Sc6MnGa5 in Immm, (001) facet, 13.9 Å film | r²SCAN | average distance from each atom to its closest neighbor: 2.819 Å | height difference between the highest and lowest nuclei in the film: 11.69 Å | shortest interatomic contact: 2.777 Å
AgZn2InSe4 in Pm, on the lattice of AgZn2GaSe4 | GGA-PBEsol | average distance from each atom to its closest neighbor: 2.424 Å | mean In-site bond distance (CN = 4): 2.580 Å
MgGeAs2 in I-42d, on the lattice of MgSiAs2 | GGA-PBEsol | average distance from each atom to its closest neighbor: 2.443 Å | mean Ge-site bond distance (CN = 4): 2.401 Å
fluorite-type LaH2 in Fm-3m, +3% biaxial strain in the (110) plane, other dimensions held | r²SCAN | average distance from each atom to its closest neighbor: 2.491 Å | shortest bond length from La to its first coordination sphere: 2.491 Å | maximum first-shell bond length around lanthanum: 2.515 Å
MgCoGe in P4/nmm, +1.5% biaxial strain in the (001) plane, other dimensions held | r²SCAN | average distance from each atom to its closest neighbor: 2.506 Å | shortest bond length from Co to its first coordination sphere: 2.383 Å | maximum first-shell bond length around cobalt: 2.383 Å
TaCoAl5 in P4/mmm, on the lattice of HfCoAl5 | r²SCAN | average distance from each atom to its closest neighbor: 2.547 Å | mean Ta-site bond distance (CN = 12): 2.861 Å
HgInBr in F-43m, on the lattice of HgInI | HSE | average distance from each atom to its closest neighbor: 3.450 Å | mean Br-site bond distance (CN = 4): 3.450 Å
Eu2AuGe in Fm-3m, +2.25% shear strain between [001] and [110] | GGA-PBEsol | average distance from each atom to its closest neighbor: 3.122 Å | shortest bond length from Eu to its first coordination sphere: 3.121 Å | maximum first-shell bond length around europium: 3.189 Å
CaMg5InGa in C2/c, on the lattice of CaMg5AlGa | r²SCAN | average distance from each atom to its closest neighbor: 2.844 Å | mean In-site bond distance (CN = 9): 2.971 Å
Ag2Ga2S3Te in P3m1, on the lattice of In2Ga2S3Te | r2SCAN+D3(BJ) | average distance from each atom to its closest neighbor: 2.398 Å | mean Ag-site bond distance (CN = 4): 2.353 Å
Sc2NiAs in Amm2, -3% biaxial strain in the (001) plane, other dimensions held | r²SCAN | average distance from each atom to its closest neighbor: 2.551 Å | shortest bond length from Sc to its first coordination sphere: 2.646 Å | maximum first-shell bond length around scandium: 2.925 Å
MAX-phase Zr2GaC, (10-10) facet, 14.3 Å film | GGA-PBEsol | average distance from each atom to its closest neighbor: 2.401 Å | height difference between the highest and lowest nuclei in the film: 12.88 Å | shortest interatomic contact: 2.189 Å
ZnInF6 in R-3, +2.4% uniaxial strain along [0001], other dimensions held | r²SCAN | average distance from each atom to its closest neighbor: 1.961 Å | shortest bond length from In to its first coordination sphere: 2.077 Å | maximum first-shell bond length around indium: 2.077 Å
CsInVCl6 in P312, (11-20) facet, 9.8 Å film | r²SCAN (remark: not the ground state) | average distance from each atom to its closest neighbor: 2.520 Å
Pt3Ag2 in P-3m1, (10-10) facet, 9.5 Å film | r²SCAN | average distance from each atom to its closest neighbor: 2.699 Å | height difference between the highest and lowest nuclei in the film: 8.621 Å | shortest interatomic contact: 2.601 Å
TaNb3As2P2 in C2, +4.5% biaxial strain in the (001) plane, other dimensions held | r²SCAN | average distance from each atom to its closest neighbor: 2.599 Å | shortest bond length from P to its first coordination sphere: 2.583 Å | maximum first-shell bond length around phosphorus: 2.692 Å
Ag7Al in Fmmm, +1.5% shear strain between [010] and [100] | r²SCAN | average distance from each atom to its closest neighbor: 2.828 Å | shortest bond length from Al to its first coordination sphere: 2.811 Å | maximum first-shell bond length around aluminum: 2.894 Å
Y4ZnGa3 in Imm2, (100) facet, 6.0 Å film | r²SCAN | average distance from each atom to its closest neighbor: 2.800 Å | height difference between the highest and lowest nuclei in the film: 3.978 Å | shortest interatomic contact: 2.565 Å
Rb2ZnCl4 in I4/mmm, on the lattice of Rb2CdCl4 | r²SCAN | average distance from each atom to its closest neighbor: 2.731 Å | mean Zn-site bond distance (CN = 6): 2.528 Å
ScAlSi in I4/mmm, on the lattice of ScAlGe | r²SCAN | average distance from each atom to its closest neighbor: 2.727 Å | mean Si-site bond distance (CN = 9): 2.765 Å
MoAs in P-6m2, (11-20) facet, 6.6 Å film | r²SCAN | average distance from each atom to its closest neighbor: 2.514 Å | height difference between the highest and lowest nuclei in the film: 5.508 Å | shortest interatomic contact: 2.478 Å
TiNi2Pd2Cu3 in P4mm, on the lattice of MnNi2Pd2Cu3 | GGA-PBEsol | average distance from each atom to its closest neighbor: 2.497 Å | mean Ti-site bond distance (CN = 12): 2.586 Å
BaHg2P2 in P-3m1, on the lattice of RaHg2P2 | r²SCAN | average distance from each atom to its closest neighbor: 2.785 Å | mean Ba-site bond distance (CN = 12): 3.531 Å
Sc3InN4 in Cmmm, +4.5% biaxial strain in the (001) plane, other dimensions held | r²SCAN | average distance from each atom to its closest neighbor: 2.314 Å | shortest bond length from N to its first coordination sphere: 2.291 Å | maximum first-shell bond length around nitrogen: 2.451 Å
Hf3RuCN3 in Pm-3m, on the lattice of Hf3ZrCN3 | r²SCAN | average distance from each atom to its closest neighbor: 2.285 Å | mean Ru-site bond distance (CN = 6): 2.285 Å
Hg2NbF6 in P-31m, (10-10) facet, 17.3 Å film | r²SCAN | average distance from each atom to its closest neighbor: 2.098 Å | height difference between the highest and lowest nuclei in the film: 15.97 Å | shortest interatomic contact: 1.902 Å
ZnSnAsP in I2_12_12_1, +3.6% uniaxial strain along [100], other dimensions held | HSE | average distance from each atom to its closest neighbor: 2.487 Å | shortest bond length from P to its first coordination sphere: 2.440 Å | maximum first-shell bond length around phosphorus: 2.558 Å
HgMg2Zn2SeTe4 in Cm, +2% biaxial strain in the (010) plane, other dimensions held | r²SCAN | average distance from each atom to its closest neighbor: 2.690 Å | shortest bond length from Mg to its first coordination sphere: 2.592 Å | maximum first-shell bond length around magnesium: 2.837 Å
Sr4ZnIn in P4/mmm, +2.4% uniaxial strain along [001], other dimensions held | r²SCAN | average distance from each atom to its closest neighbor: 3.451 Å | shortest bond length from Zn to its first coordination sphere: 3.397 Å | maximum first-shell bond length around zinc: 3.397 Å
NiRhF6 in R-3, on the lattice of ZnRhF6 | r²SCAN | average distance from each atom to its closest neighbor: 1.937 Å | mean Ni-site bond distance (CN = 6): 1.976 Å
Ba2LiAg3Al4 in P-4m2, on the lattice of Ba2LiAg3Sn4 | r²SCAN | average distance from each atom to its closest neighbor: 2.947 Å | mean distance between the Al site and its first-shell neighbors: 2.793 Å
Co2Ge3O8 in C2/m, (110) facet, 14.7 Å film | HSE | average distance from each atom to its closest neighbor: 1.867 Å | height difference between the highest and lowest nuclei in the film: 13.86 Å | shortest interatomic contact: 1.711 Å